Compound; Symmetry; Theory; Highest polar longitudinal frequency [cm-1]
monoclinic bismuth pyrotitanate; C2/m, no. 12; DFT-r2SCAN; 871
rhombohedral bismuth magnesium titanate; R3, no. 146; DFT-r2SCAN; 711